Q: What does HSE06 give for silver manganese tin bromide (Ag₂MnSnBr₆) (R3̄, No. 148)?
A: The volume of the conventional unit cell (hexagonal axes) is 880.1 Å³, the number of atoms in the cell is 30 and the volume per atom is 29.34 Å³.

Q: What does PET-OMat-S (machine-learned potential) give for Pb2YFe3O8 (P4/mmm)?
A: The unit cell volume (14 atoms) is 183.3 Å³.

Q: What does r2SCAN give for Tl₃Bi(AsO₄)₂ (P3̄m1, No. 164)?
A: The unit-cell volume (Z = 1) is 243.6 Å³.

Q: What does r²SCAN+rVV10 give for Mo₂TiS₅Se (Cm, No. 8)?
A: The volume of the conventional unit cell (18 atoms) is 341.7 Å³.

Q: What does PBEsol give for Ti₃VC₃N (R3m, No. 160)?
A: The volume of the unit cell (hexagonal axes) is 226.3 Å³ and the number of atoms in the cell is 24.

Q: What does MACE-MPA-0 (machine-learned potential) give for lead tin cadmium sulfide (Pb₂Sn₂CdS₅) (R3m, No. 160)?
A: The volume of the unit cell (hexagonal axes) is 749.6 Å³ and the number of atoms in the cell is 30.

Q: What does r2SCAN give for ZnHg₈S₃Te₆ (P31m, No. 157)?
A: The unit cell volume (Z = 1) is 567.3 Å³.

Task: estimate the r²SCANh result for BiSO (I4/mmm, No. 139).
Answer: unit cell volume (12 atoms) 224.9 Å³